According to r2SCAN+rVV10, Ca3BiI3 [P21/m] has a unit cell volume (Z = 2) of 526.1 Å³.